{"compound": "monoclinic MgAl(HPO4)(PO4)·2H2O", "space_group": "P2_1, #4", "method": "a learned potential, harmonic, at constant volume, on a structure that the potential relaxed and DFT didn't", "constant-volume heat capacity CV at 298 K (MLIP, harmonic approximation) [J/(mol K)]": 260}
{"compound": "triclinic H12O4HfRuF12", "space_group": "P-1, #2", "method": "a learned potential, harmonic, at constant volume, without any electrons' part, on a structure that the potential relaxed and DFT didn't", "constant-volume heat capacity CV at 298 K (MLIP, harmonic approximation) [J/(mol K)]": 426}